{"formula": "SrCrNiAs2", "sg": "I-4m2", "xc": "DFT (r2SCAN)", "shear modulus [GPa]": 35.9, "Young's modulus [GPa]": 91.6, "Poisson ratio": 0.27, "density [g/cm³]": 5.89, "hydrostatic bulk modulus [GPa]": 66.9, "universal anisotropy index": 0.49}
{"formula": "Ag₄CuMg₅", "sg": "P4/mmm", "xc": "DFT (r2SCAN)", "shear modulus [GPa]": 33.9, "Young's modulus [GPa]": 87.9, "Poisson ratio": 0.30, "density [g/cm³]": 5.87, "hydrostatic bulk modulus [GPa]": 72.2, "universal anisotropy index": 2.4}
{"formula": "Bi₂La₃Y", "sg": "P4̄m2", "xc": "r2SCAN+rVV10", "shear modulus [GPa]": 25.0, "Young's modulus [GPa]": 64.5, "Poisson ratio": 0.29, "density [g/cm³]": 7.62, "hydrostatic bulk modulus [GPa]": 51.8, "universal anisotropy index": 0.48}
{"formula": "Al₂Ni₉W", "sg": "P4/mmm", "xc": "DFT (r2SCAN)", "shear modulus [GPa]": 109, "Young's modulus [GPa]": 282, "Poisson ratio": 0.29, "density [g/cm³]": 9.50, "hydrostatic bulk modulus [GPa]": 222, "universal anisotropy index": 0.90}
{"formula": "SbB2O3F3", "sg": "Cm", "xc": "r2SCAN+rVV10", "shear modulus [GPa]": 37, "Young's modulus [GPa]": 93}
{"formula": "Cl₈LiO₄ScU₂", "sg": "C2", "xc": "r2SCAN+rVV10", "shear modulus [GPa]": 7, "Young's modulus [GPa]": 18}
{"formula": "BCu₂Ir₃Mg₃", "sg": "P6̄2m", "xc": "DFT (r2SCAN)", "shear modulus [GPa]": 76.4, "Young's modulus [GPa]": 199, "Poisson ratio": 0.30, "density [g/cm³]": 11, "hydrostatic bulk modulus [GPa]": 167, "universal anisotropy index": 0.03}
{"formula": "IrK₂Nd₂O₇", "sg": "R3̄c", "xc": "DFT (r2SCAN)", "shear modulus [GPa]": 42.0, "Young's modulus [GPa]": 108, "Poisson ratio": 0.29, "density [g/cm³]": 6.29, "hydrostatic bulk modulus [GPa]": 84.3, "universal anisotropy index": 0.17}
{"formula": "C₉Mo₆Re₂W", "sg": "P6̄2m", "xc": "DFT (r2SCAN)", "shear modulus [GPa]": 287, "Young's modulus [GPa]": 691}
{"formula": "orthorhombic AlDyPd", "xc": "DFT (r2SCAN)", "shear modulus [GPa]": 35.3, "Young's modulus [GPa]": 95.2, "Poisson ratio": 0.35, "density [g/cm³]": 8.35, "hydrostatic bulk modulus [GPa]": 105, "universal anisotropy index": 0.65}
{"formula": "Co₂Mn", "sg": "I4/mmm", "xc": "DFT (r2SCAN)", "shear modulus [GPa]": 109, "Young's modulus [GPa]": 272, "Poisson ratio": 0.25, "density [g/cm³]": 8.13, "hydrostatic bulk modulus [GPa]": 179, "universal anisotropy index": 0.74}
{"formula": "AsAuSr₂", "sg": "Fm3̄m", "xc": "r2SCAN+rVV10", "shear modulus [GPa]": 30.3, "Young's modulus [GPa]": 75.5, "Poisson ratio": 0.24, "density [g/cm³]": 6.87, "hydrostatic bulk modulus [GPa]": 49.1, "universal anisotropy index": 0.49}
{"formula": "CsSb₂Tl₄", "sg": "Cmmm", "xc": "r2SCAN+rVV10", "shear modulus [GPa]": 8, "Young's modulus [GPa]": 22}
{"formula": "BaLa5Bi6", "sg": "C2/m", "xc": "r2SCAN+rVV10", "shear modulus [GPa]": 21.9, "Young's modulus [GPa]": 56.9, "Poisson ratio": 0.30, "density [g/cm³]": 7.68, "hydrostatic bulk modulus [GPa]": 47.7, "universal anisotropy index": 2.8}
{"formula": "Mn₂Pt₅Zn", "sg": "Pbam", "xc": "DFT (r2SCAN)", "shear modulus [GPa]": 81.6, "Young's modulus [GPa]": 216, "Poisson ratio": 0.33, "density [g/cm³]": 16.2, "hydrostatic bulk modulus [GPa]": 208, "universal anisotropy index": 0.64}
{"formula": "As₃LaRh₄", "sg": "P4/mmm", "xc": "DFT (r2SCAN)", "shear modulus [GPa]": 33.6, "Young's modulus [GPa]": 92.7, "Poisson ratio": 0.38, "density [g/cm³]": 9.02, "hydrostatic bulk modulus [GPa]": 122, "universal anisotropy index": 4.4}